DFT results

Formula  Space group  Case  Theory  Result  experiment
SnLi2F6  P-31m, #162  -  hybrid DFT (HSE06)  ε(0) 7.3  -
BaNa4As2Se  I4/mcm, #140  -  r2SCAN+rVV10  magnetization M 0.00 μB/atom  -
BiHgBa2  Fm-3m, #225  -  r2SCAN+rVV10  theoretical density 7.63 g/cm3; decomposition energy (negative if stable) 62 meV atom⁻¹; atomization energy per atom 2.83 eV/atom; DOS(E_F) 0.91 per eV per atom  -
Th2YHO5  P3m1, #156  -  DFT (r2SCAN)  theoretical density 8.36 g/cm3; decomposition energy (negative if stable) 13 meV atom⁻¹; atomization energy per atom 7.23 eV/atom  -
BC  F-43m, #216  -  DFT (r2SCAN)  mean atomic volume 6.8 Å^3/atom  -
Au film grown at 300 K and 0.01 ML/s on the Pd(100) substrate strained by +2%  -  -  PBE barriers and bonds in kinetic Monte Carlo  log₁₀(N_isl/cm⁻²) 12.85; seed-layer fraction not covered at 1 monolayers 2.98 %  -
BeLiKF4  P6_3, #173  -  r2SCAN+rVV10  mean atomic volume 13.1 Å^3/atom  -
PdTeSe  P-3m1, #164  -  r2SCAN+rVV10  E_form -0.31 eV/atom  -
AlB2-type NbB2  -  biaxial ε_∥ = +1%, (11-20) plane  CHGNet 0.3.0 (machine-learned potential)  mean atomic volume 9.5 Å^3/atom  -
rock-salt TiN  Fm-3m  +2.4% uniaxial strain along [001]  DFT (r2SCAN)  DOS near E_F (about ±0.2 eV) 0.417 states/eV per atom; Fermi velocity averaged over the Fermi surface 7.134 10⁵ m/s; Drude ħω_p (rms average over x, y and z) 7.767 eV; ω_p (basal plane) 7.850 eV; intraband plasma frequency ω_p (E ∥ c) 7.599 eV; direction-averaged ρλ 6.028 10⁻¹⁶ Ω m²  unstrained TiN (Fm-3m): plasma energy 7 eV
wurtzite CuI  P6_3mc, #186  -  DFT-PBE  wavenumber of the lowest-lying optical phonon at the Brillouin zone centre (negative if imaginary) 35.95 cm^-1  -
perovskite SnCaO3  -  -  DFT-PBE  magnetization M 0.00 μB/atom  -